Task: estimate the r²SCAN+rVV10 result for Cs4UO5 [I4].
Answer: formation energy per atom -2.4 eV atom⁻¹

Task: estimate the DFT (PBEsol) result for chalcopyrite CuAlS2.
Answer: formation energy per atom -0.8 eV atom⁻¹

Task: estimate the optB86b-vdW result for 1T-Nb2CS2 [P-3m1].
Answer: formation energy per atom -1.0 eV atom⁻¹

Q: What does DFT (r2SCAN) give for K2NiF4-type Rb2MgF4?
A: The formation energy per atom is -3.4 eV atom⁻¹.

Q: What does r²SCAN+rVV10 give for Na3LuBr6 [C2]?
A: The formation energy per atom is -1.9 eV atom⁻¹.

Task: estimate the DFT (r2SCAN) result for Y2ReTc3 [P63/mmc].
Answer: formation energy per atom -0.2 eV atom⁻¹

Q: What does DFT (PBE) give for antiperovskite Ca3GeN?
A: The formation energy per atom is -0.7 eV atom⁻¹.

Q: What does DFT (PBE) give for a sheet of CdHfCl6 [R3] (1 layer) (remark: doubtful: it includes the strain energy of another functional's geometry)?
A: The formation energy per atom is -1.6 eV atom⁻¹.